First-principles data

orthorhombic Hf3Co2Pt2Si5 [Pmm2, No. 25]
functional: PBEsol
volume of the unit cell (Z = 1): 195.3 Å³